DFT results

Q: What does r2SCAN with HSE06 band edges give for a Si-on-N antisite defect in cubic silicon nitride?
A: The number of unpaired electrons in the +3 charge state is 0.00, the number of unpaired electrons in the +2 charge state is 1, the number of unpaired electrons in the +1 charge state is 0.00, the number of unpaired electrons in the 0 charge state is 1 and the number of unpaired electrons in the -1 charge state is 0.00.

Task: estimate the r2SCAN+rVV10 with HSE06 band edges result for a Te self-interstitial in LuTlTe2 (space group R-3m).
Answer: number of unpaired electrons in the 0 charge state 0.00, number of unpaired electrons in the -1 charge state 1 and number of unpaired electrons in the -2 charge state 0.00

Q: What does r2SCAN with HSE06 band edges give for Zn-site Ni in Zn4SeS3 (space group R3m) (3a position with (x, y, z) = (0, 0, 0))?
A: The number of unpaired electrons in the +1 charge state is 3, the number of unpaired electrons in the 0 charge state is 2 and the number of unpaired electrons in the -1 charge state is 1.

Task: estimate the r2SCAN with HSE06 band edges result for a Ca-on-K antisite defect in potassium calcium fluoride (space group Pnma) (remark: further charges may be stable).
Answer: number of unpaired electrons in the +1 charge state 0.00 and number of unpaired electrons in the 0 charge state 1

Task: estimate the r2SCAN with HSE06 band edges result for the O vacancy in WBa2O3F4 (space group Cc) (4a position with (x, y, z) = (0.06, 0.41, 0.18)) (remark: further charges may be stable).
Answer: number of unpaired electrons in the +2 charge state 0.00 and number of unpaired electrons in the +1 charge state 1

Q: What does r2SCAN+rVV10 with HSE06 band edges give for a B self-interstitial in hexagonal boron nitride?
A: The number of unpaired electrons in the +3 charge state is 0.00, the number of unpaired electrons in the +1 charge state is 0.00, the number of unpaired electrons in the 0 charge state is 1 and the number of unpaired electrons in the -2 charge state is 1.

Task: estimate the r2SCAN with HSE06 band edges result for a Sn self-interstitial in LiNbO3-type magnesium metastannate (remark: further charges may be stable).
Answer: number of unpaired electrons in the +4 charge state 0.00 and number of unpaired electrons in the +3 charge state 1

Q: What does r2SCAN with HSE06 band edges give for an Y self-interstitial in fergusonite yttrium niobate (space group C2/c) (remark: further charges may be stable)?
A: The number of unpaired electrons in the +3 charge state is 0.00, the number of unpaired electrons in the +2 charge state is 1, the number of unpaired electrons in the +1 charge state is 0.00, the number of unpaired electrons in the 0 charge state is 1, the number of unpaired electrons in the -2 charge state is 1 and the number of unpaired electrons in the -3 charge state is 0.00.

Task: estimate the r2SCAN with HSE06 band edges result for the Al vacancy in alumina (space group Pbcn).
Answer: number of unpaired electrons in the -2 charge state 1 and number of unpaired electrons in the -3 charge state 0.00

Task: estimate the r2SCAN with HSE06 band edges result for the Zn vacancy in Zn2Si2SbAs3 (space group C2).
Answer: number of unpaired electrons in the -1 charge state 1 and number of unpaired electrons in the -2 charge state 0.00

Task: estimate the r2SCAN with HSE06 band edges result for Si-site Al in silver metasilicate (space group P212121) (remark: further charges may be stable).
Answer: number of unpaired electrons in the 0 charge state 1 and number of unpaired electrons in the -1 charge state 0.00

Q: What does r2SCAN with HSE06 band edges give for the Ti vacancy in TiSi2O6 (space group C2/c) (remark: further charges may be stable)?
A: The number of unpaired electrons in the +1 charge state is 1, the number of unpaired electrons in the -1 charge state is 1, the number of unpaired electrons in the -2 charge state is 0.00 and the number of unpaired electrons in the -4 charge state is 0.00.

Task: estimate the r2SCAN+rVV10 with HSE06 band edges result for Se on Cl's site in AcCl3 (space group P63/m) (remark: further charges may be stable).
Answer: number of unpaired electrons in the +3 charge state 0.00, number of unpaired electrons in the +2 charge state 1, number of unpaired electrons in the +1 charge state 0.00, number of unpaired electrons in the 0 charge state 1 and number of unpaired electrons in the -1 charge state 0.00

Task: estimate the r2SCAN with HSE06 band edges result for a Ga self-interstitial in Ga3InO6 (space group P-1) (remark: further charges may be stable).
Answer: number of unpaired electrons in the +3 charge state 0.00, number of unpaired electrons in the +2 charge state 1 and number of unpaired electrons in the +1 charge state 0.00

Q: What does r2SCAN with HSE06 band edges give for interstitial K in beta-K2CO3 (space group C2/c) (remark: further charges may be stable)?
A: The number of unpaired electrons in the +1 charge state is 0.00 and the number of unpaired electrons in the 0 charge state is 1.

Q: What does r2SCAN+rVV10 with HSE06 band edges give for the K vacancy in antifluorite potassium hexachloroplatinate (space group Fm-3m) (remark: further charges may be stable)?
A: The number of unpaired electrons in the 0 charge state is 1 and the number of unpaired electrons in the -1 charge state is 0.00.

Task: estimate the r2SCAN with HSE06 band edges result for Ni on Zr's site in Sr2Zr3O8 (space group C2/m) (site 4h at 0 0.26 0.5) (remark: further charges may be stable).
Answer: number of unpaired electrons in the +3 charge state 1, number of unpaired electrons in the +2 charge state 0.00, number of unpaired electrons in the 0 charge state 0.00, number of unpaired electrons in the -2 charge state 2, number of unpaired electrons in the -3 charge state 1 and number of unpaired electrons in the -4 charge state 0.00

Q: What does r2SCAN with HSE06 band edges give for the W vacancy in gamma-tungsten trioxide (4e site (0.47, 0.53, 0.72))?
A: The number of unpaired electrons in the +1 charge state is 1, the number of unpaired electrons in the 0 charge state is 0.00, the number of unpaired electrons in the -1 charge state is 1, the number of unpaired electrons in the -2 charge state is 2 and the number of unpaired electrons in the -6 charge state is 0.00.

Q: What does r2SCAN with HSE06 band edges give for the Sr vacancy in CrSr2N3 (space group P-1) (Wyckoff 2i, at 0.34 0.56 0.3 in direct coordinates) (remark: further charges may be stable)?
A: The number of unpaired electrons in the -1 charge state is 1 and the number of unpaired electrons in the -2 charge state is 0.00.

Q: What does r2SCAN+rVV10 with HSE06 band edges give for Mo vacancy in 2H-MoSeS (space group P63mc)?
A: The number of unpaired electrons in the 0 charge state is 2, the number of unpaired electrons in the -1 charge state is 3, the number of unpaired electrons in the -2 charge state is 2 and the number of unpaired electrons in the -3 charge state is 3.

Task: estimate the r2SCAN with HSE06 band edges result for the O vacancy in SrCaC2O6 (space group Pmc21) (Wyckoff site 2b, x = 0.5, y = 0.15, z = 0.88).
Answer: number of unpaired electrons in the +2 charge state 0.00, number of unpaired electrons in the +1 charge state 1, number of unpaired electrons in the 0 charge state 0.00, number of unpaired electrons in the -1 charge state 1 and number of unpaired electrons in the -2 charge state 0.00

Q: What does r2SCAN with HSE06 band edges give for O-site N in calcium scandate (space group Cmcm) (4a position with (x, y, z) = (0, 0, 0)) (remark: further charges may be stable)?
A: The number of unpaired electrons in the 0 charge state is 1 and the number of unpaired electrons in the -1 charge state is 0.00.

Task: estimate the r2SCAN with HSE06 band edges result for Se-site F in CuY3GeSe7 (space group P63) (6c lattice site at (0.11, 0.26, 0.45) in reduced coordinates).
Answer: number of unpaired electrons in the +1 charge state 0.00 and number of unpaired electrons in the 0 charge state 1

Task: estimate the r2SCAN with HSE06 band edges result for a K self-interstitial in potassium uranate (space group I4/mmm).
Answer: number of unpaired electrons in the +1 charge state 0.00 and number of unpaired electrons in the 0 charge state 1

Task: estimate the r2SCAN with HSE06 band edges result for the Mg vacancy in calcium ferrite-type magnesium aluminate (space group Pnma) (remark: further charges may be stable).
Answer: number of unpaired electrons in the +2 charge state 0.00, number of unpaired electrons in the 0 charge state 0.00, number of unpaired electrons in the -1 charge state 1 and number of unpaired electrons in the -2 charge state 0.00

Task: estimate the r2SCAN+rVV10 with HSE06 band edges result for Mg-site Ni in HgMg2Te3 (space group Cc) (4a position with (x, y, z) = (0, 0.08, 0)).
Answer: number of unpaired electrons in the +1 charge state 3, number of unpaired electrons in the 0 charge state 2 and number of unpaired electrons in the -1 charge state 1

Task: estimate the r2SCAN with HSE06 band edges result for Ba-site K in Ba2CaB2O6 (space group C2/m) (remark: further charges may be stable).
Answer: number of unpaired electrons in the 0 charge state 1 and number of unpaired electrons in the -1 charge state 0.00

Task: estimate the r2SCAN with HSE06 band edges result for the vanadium vacancy in scheelite-type yttrium orthovanadate.
Answer: number of unpaired electrons in the -5 charge state 0.00

Q: What does r2SCAN+rVV10 with HSE06 band edges give for Li at an interstitial site in rubidium hexachloroplatinate (space group Fm-3m) (remark: further charges may be stable)?
A: The number of unpaired electrons in the +1 charge state is 0.00 and the number of unpaired electrons in the 0 charge state is 1.

Task: estimate the r2SCAN+rVV10 with HSE06 band edges result for H at an interstitial site in TaCu2AgSe4 (space group P-42m).
Answer: number of unpaired electrons in the +1 charge state 0.00, number of unpaired electrons in the 0 charge state 1 and number of unpaired electrons in the -1 charge state 0.00

Q: What does r2SCAN with HSE06 band edges give for N-site C in ScY2N3 (space group P-3m1) (2d site at (1/3, 2/3, 0.85))?
A: The number of unpaired electrons in the +3 charge state is 0.00, the number of unpaired electrons in the 0 charge state is 1 and the number of unpaired electrons in the -1 charge state is 0.00.

Task: estimate the r2SCAN+rVV10 with HSE06 band edges result for Mn on Al's site in Al2SiTe (space group I-42d) (remark: further charges may be stable).
Answer: number of unpaired electrons in the 0 charge state 4 and number of unpaired electrons in the -1 charge state 5